Computed values

ScWB3 (Cmcm)
functional: r2SCAN meta-GGA
PDOS(EF) of scandium 3d orbitals per eV per atom of Sc: 0.22
PDOS(EF) of tungsten 5d orbitals per eV per atom of W: 0.36
PDOS(EF) of boron 2p orbitals per eV per atom of B: 0.065

CrCoAs2 (Pmn2_1, orthorhombic)
functional: r2SCAN meta-GGA
PDOS(EF) of chromium 3d orbitals per eV per atom of Cr: 0.41
PDOS(EF) of cobalt 3d orbitals per eV per atom of Co: 0.51
PDOS(EF) of arsenic 4s orbitals per eV per atom of As: 0.030
PDOS(EF) of arsenic 4p orbitals per eV per atom of As: 0.26

Sr2LaInN (P4/mmm, tetragonal)
functional: r2SCAN+rVV10
PDOS(EF) of strontium 4d orbitals per eV per atom of Sr: 0.27
PDOS(EF) of lanthanum 5d orbitals per eV per atom of La: 0.21
PDOS(EF) of lanthanum 4f orbitals per eV per atom of La: 0.025
PDOS(EF) of indium 5s orbitals per eV per atom of In: 0.015
PDOS(EF) of indium 5p orbitals per eV per atom of In: 0.79
PDOS(EF) of nitrogen 2p orbitals per eV per atom of N: 0.028

Li2PaTi2S6 (C2/m, monoclinic)
functional: r2SCAN meta-GGA
PDOS(EF) of protactinium 6d orbitals per eV per atom of Pa: 0.047
PDOS(EF) of protactinium 5f orbitals per eV per atom of Pa: 0.48
PDOS(EF) of titanium 3d orbitals per eV per atom of Ti: 0.70
PDOS(EF) of sulfur 3p orbitals per eV per atom of S: 0.038